{"formula": "intermetallic HfPdGa2", "sg": "P4/mmm, #123", "xc": "PBEsol+DMFT", "Sommerfeld parameter γ [mJ/(mol K²)]": 4.028}
{"formula": "Hf2Ti2AsSb", "sg": "I4mm, #107", "xc": "PBEsol+DMFT", "Sommerfeld parameter γ [mJ/(mol K²)]": 9.414}
{"formula": "intermetallic Ta5VPt2", "sg": "P-4m2, #115", "xc": "PBEsol+DMFT", "Sommerfeld parameter γ [mJ/(mol K²)]": 34.760}
{"formula": "Ti2CSb", "sg": "R-3m, #166", "xc": "PBEsol+DMFT", "Sommerfeld parameter γ [mJ/(mol K²)]": 8.828}
{"formula": "intermetallic NiRhAgCu3", "sg": "I4/mmm, #139", "xc": "PBEsol+DMFT", "Sommerfeld parameter γ [mJ/(mol K²)]": 26.958}
{"formula": "intermetallic Y3PdCd2", "sg": "P4/mmm, #123", "xc": "PBEsol+DMFT", "Sommerfeld parameter γ [mJ/(mol K²)]": 10.902}
{"formula": "Ag2TiInO4", "sg": "C2/m", "xc": "PBEsol+DMFT", "remark": "not the ground state", "Sommerfeld parameter γ [mJ/(mol K²)]": 65.160}
{"formula": "MoCoPd2", "sg": "P4/mmm", "xc": "PBEsol+DMFT", "Sommerfeld parameter γ [mJ/(mol K²)]": 22.620}
{"formula": "B2 NiGa", "xc": "PBEsol+DMFT", "Sommerfeld parameter γ [mJ/(mol K²)]": 2.120}
{"formula": "intermetallic Ru2Ni", "sg": "C2/m, #12", "xc": "PBEsol+DMFT", "Sommerfeld parameter γ [mJ/(mol K²)]": 13.161}
{"formula": "W2V2S5Te3", "sg": "Pm, #6", "case": "-0.75% (100) biaxial strain", "xc": "PBEsol+DMFT", "Sommerfeld parameter γ [mJ/(mol K²)]": 20.39}
{"formula": "holmium titanium germanide (HoTiGe)", "sg": "P4/nmm, #129", "xc": "PBEsol+DMFT", "Sommerfeld parameter γ [mJ/(mol K²)]": 7.548}
{"formula": "intermetallic RuPt3", "sg": "P4/nmm, #129", "case": "at 2.5 GPa", "xc": "PBEsol+DMFT", "Sommerfeld parameter γ [mJ/(mol K²)]": 14.908}
{"formula": "intermetallic WNi2", "sg": "P6/mmm, #191", "xc": "PBEsol+DMFT", "Sommerfeld parameter γ [mJ/(mol K²)]": 5.670}
{"formula": "intermetallic Ta2V", "sg": "P4/mmm, #123", "xc": "PBEsol+DMFT", "Sommerfeld parameter γ [mJ/(mol K²)]": 13.638}
{"formula": "Cu2NiSiS3Te", "sg": "Cm, #8", "xc": "PBEsol+DMFT", "Sommerfeld parameter γ [mJ/(mol K²)]": 34.520}
{"formula": "1T-NbSe2", "case": "at 4 GPa", "experimental value": "NbSe2 (P63/mmc) at ambient pressure: Sommerfeld coefficient 20.49 mJ/(mol K²)", "xc": "PBEsol+DMFT", "Sommerfeld parameter γ [mJ/(mol K²)]": 4.371}
{"formula": "intermetallic MgNi2In", "sg": "P6_3/mmc, #194", "xc": "PBEsol+DMFT", "Sommerfeld parameter γ [mJ/(mol K²)]": 8.576}
{"formula": "intermetallic Pt4RhCu5", "sg": "C2/m, #12", "xc": "PBEsol+DMFT", "Sommerfeld parameter γ [mJ/(mol K²)]": 28.25}
{"formula": "MoWGe2Si2", "sg": "C2/m, #12", "case": "at 2.5 GPa", "xc": "PBEsol+DMFT", "Sommerfeld parameter γ [mJ/(mol K²)]": 1.308}
{"formula": "potassium scandium ruthenium oxide (K2ScRuO6)", "sg": "Fm-3m, #225", "xc": "PBEsol+DMFT", "Sommerfeld parameter γ [mJ/(mol K²)]": 12.58}
{"formula": "yttrium cobalt aluminum sulfide (Y3CoAlS7)", "sg": "P6_3, #173", "xc": "PBEsol+DMFT", "Sommerfeld parameter γ [mJ/(mol K²)]": 36.06}
{"formula": "intermetallic Hf2RuRh", "sg": "P4/mmm, #123", "case": "1/1 SL", "xc": "PBEsol+DMFT", "Sommerfeld parameter γ [mJ/(mol K²)]": 6.016}
{"formula": "Sr3V2Se7", "sg": "I4/mmm", "case": "at 4.5 GPa", "xc": "PBEsol+DMFT", "Sommerfeld parameter γ [mJ/(mol K²)]": 44.74}
{"formula": "Pd2In", "sg": "Pnma", "xc": "PBEsol+DMFT", "Sommerfeld parameter γ [mJ/(mol K²)]": 2.907}
{"formula": "B2 RhGa", "xc": "PBEsol+DMFT", "Sommerfeld parameter γ [mJ/(mol K²)]": 1.584}
{"formula": "CuCo4NiGa2", "sg": "R-3m", "xc": "PBEsol+DMFT", "Sommerfeld parameter γ [mJ/(mol K²)]": 83.44}
{"formula": "platinum palladium telluride (Pt2PdTe6)", "sg": "P-31m, #162", "xc": "PBEsol+DMFT", "Sommerfeld parameter γ [mJ/(mol K²)]": 7.965}
{"formula": "intermetallic Y2Pt3PdGa2", "sg": "P3m1, #156", "xc": "PBEsol+DMFT", "Sommerfeld parameter γ [mJ/(mol K²)]": 9.280}
{"formula": "Zr2VS4Se2", "sg": "P3m1", "case": "at 6 GPa", "xc": "PBEsol+DMFT", "Sommerfeld parameter γ [mJ/(mol K²)]": 14.796}
{"formula": "intermetallic TiAu6Ag", "sg": "C2/m, #12", "xc": "PBEsol+DMFT", "Sommerfeld parameter γ [mJ/(mol K²)]": 11.096}
{"formula": "VPt2S3Se3", "sg": "P3m1, #156", "xc": "PBEsol+DMFT", "Sommerfeld parameter γ [mJ/(mol K²)]": 34.623}